Simulation summary

crystal, symmetry, system, theory, result, experimental value
ScPS, Pnma, -, r2SCAN, volume per atom 17 Å3/atom, -
rock-salt lanthanum monosulfide, Fm-3m, -, WC, mean density of states in a window of roughly ±0.2 eV centred on EF 0.558 states/eV per atom; mean carrier speed at the Fermi energy 7.062 10⁵ m/s, -
cubic rhenium trioxide, -, external pressure of 10 GPa, PBE, mean density of states in a window of roughly ±0.2 eV centred on EF 0.206 states/eV per atom; mean carrier speed at the Fermi energy 9.087 10⁵ m/s, -
D022 tantalum trialuminide, -, -, WC, computed band gap 0.0 eV, "band gap 0 eV (metallic, no gap)"
BaPb3Cl8, I4/mmm, -, r2SCAN+rVV10, calculated density 4.96 g/cc; energy relative to competing phases 35 meV/atom; cohesive energy (E_coh) 3.66 eV/atom, -
2H-aluminum nitride, -, external pressure of 20 GPa, PET-OMAD-S (machine-learned potential), Hill-averaged shear modulus GH 112.3 GPa; aggregate Young's modulus Y (VRH) 296.2 GPa; elastic tensor component C11 451.7 GPa; elastic tensor component C12 214.7 GPa; elastic tensor component C13 182.7 GPa; elastic tensor component C33 397.1 GPa, "AlN (P63mc) at ambient pressure: shear modulus 137 GPa (ceramic, 298 K), Young's modulus 300 GPa (ceramic, 95% purity, zero open porosity), C12 149 GPa; AlN (wurtzite, P63mc) at ambient pressure: C11 411 GPa (single crystal, Brillouin scattering), C13 99 GPa (298 K), C33 390 GPa (300 K)"
LaLuO2F2, P21, -, HSE06, computed direct gap Eg^dir 6.41 eV; calculated density 7.01 g/cc; energy relative to competing phases 43 meV/atom, -
YMoC2, Pnma, -, PBE, magnetic moment 0.0 Bohr magnetons per atom, -